Q: What does r2SCAN+rVV10 give for La3Sc2Se7 (space group C2/m)?
A: The zz component of the Sc electric-field-gradient tensor in its principal axis system is -2.08 ×10²¹ V/m², the EFG asymmetry (Sc) is 0.01, the modulus of the scandium nuclear quadrupole coupling e²Qq/h is 11.1 MHz and the highest NQR transition frequency for Sc is 2.37 MHz.

Q: What does r2SCAN meta-GGA give for ScPd3Pt (space group C2/m)?
A: The zz component of the Sc electric-field-gradient tensor in its principal axis system is -1.52 ×10²¹ V/m², the EFG asymmetry (Sc) is 0.86, the modulus of the scandium nuclear quadrupole coupling e²Qq/h is 8.10 MHz and the highest NQR transition frequency for Sc is 1.60 MHz.